{"compound": "Na2ZnPt2O6", "space_group": "C2/m", "method": "r²SCAN", "conduction-band effective mass [m_0]": 1.80}
{"compound": "In2Al3AsBi4", "space_group": "R3m, no. 160", "method": "PET-MAD-S 1.6 (machine-learned potential)", "mean atomic volume [Å³/atom]": 32.6}
{"compound": "BiBa4AsO", "space_group": "I4mm, no. 107", "method": "r²SCAN+rVV10", "high-frequency edge of the phonon DOS [cm⁻¹]": 360, "maximum ωLO(Γ) [cm⁻¹]": 297, "mean phonon frequency [cm⁻¹]": 108, "Debye temperature ΘD based on the mean phonon frequency ⟨ω⟩ [K]": 207, "largest frequency gap in the phonon band structure [cm⁻¹]": 62, "E_ZPE [meV atom⁻¹]": 20.0}
{"compound": "Cr2CaBa2F14", "space_group": "P2/c, no. 13", "method": "r²SCAN+U", "depth of the opposite-spin VBM below the overall VBM [eV]": 0.29, "opposite-spin conduction band edge above the CBM [eV]": 1.48}
{"compound": "NaCsGe2F6", "space_group": "Pm, no. 6", "method": "N12", "conduction-band effective mass [m_0]": 1.26}
{"compound": "ZnCdMg2Se4", "space_group": "I-42m, no. 121", "system": "Li_Zn", "method": "r²SCAN+rVV10 with HSE06 band edges", "free-to-bound emission linewidth at 300 K (electron capture in charge state 0) [eV]": 0.43}
{"compound": "Ag2YLa3", "space_group": "Pmc2_1, no. 26", "method": "r²SCAN", "n(Ag 4d) per atom summed over filled states": 9.7, "mean energy of the filled silver 4d states measured from the Fermi level [eV]": -5.12}
{"compound": "SiO2 (100) [P4_32_12] on top of rhombohedral Sb2Te3 (0001)", "method": "r²SCAN+rVV10", "separation work [J/m^2]": 0.818, "shortest interatomic distance across the interface [angstrom]": 2.20, "interface dipole potential step ΔV [eV]": 1.41}